{"compound": "CoIr₃Ni₂Si₃", "space_group": "#119", "method": "r2SCAN", "remark": "another spin order may be lower", "total spin moment per formula unit [μB]": 2.92}
{"compound": "Heusler Ni₂TaAl", "method": "r2SCAN", "total spin moment per formula unit [μB]": 0.00}